Computed values

melt-quenched amorphous SiO (atomic ratio Si:O = 33.3:66.7), Ag_i center, arithmetic mean over sites | HSE06 hybrid DFT (remark: this method failed its lab check; a learned potential made the glass; HSE06 spreads holes too much in silica; often metastable) | transition level ε(+1/+2) measured from the VBM -0.72 eV | transition level ε(+1/+2) measured down from the CBM 8.21 eV
copper mercury aluminum telluride (CuHg2AlTe4) [No. 31], H_i center | r2SCAN+rVV10 with HSE06 band edges | transition level ε(−1/+1) measured from the VBM 0.50 eV | transition level ε(−1/+1) measured down from the CBM 0.51 eV
P2TeS6 [No. 146], F_S center, 9b position, fractional coordinates 0, 0.68, 0.14 | r2SCAN+rVV10 with HSE06 band edges | transition level ε(0/+1) measured from the VBM 0.96 eV | transition level ε(0/+1) measured down from the CBM 1.03 eV | transition level ε(−1/0) measured from the VBM 1.34 eV | transition level ε(−1/0) measured down from the CBM 0.65 eV
melt-quenched amorphous InO (atomic ratio In:O = 40:60), Fe_In center, arithmetic mean over sites | HSE06 hybrid DFT (remark: this method failed its lab check; a learned potential made the glass) | transition level ε(0/+1) measured from the VBM 0.98 eV | transition level ε(0/+1) measured down from the CBM 1.14 eV